Simulation summary

With MACE-MPA-0 (machine-learned potential), we obtain for monoclinic IrPdIn (C2/m, No. 12) a unit cell volume of 198.2 Å³ and a number of atoms in the cell of 12.